Simulation summary

ZnSc2Mg in P4/mmm, #123, neutral oxygen interstitial, 32-atom cell
functional: r2SCAN
maximum host-atom displacement: 0.446 Å

Y2ZrZn3 in P-3m1, neutral Y vacancy, 36-atom cell
functional: r2SCAN
maximum host-atom displacement: 0.701 Å

ZnNi3La2Si4 in P-4m2, #115, neutral silicon self-interstitial, 30-atom cell
functional: r2SCAN
maximum host-atom displacement: 2.126 Å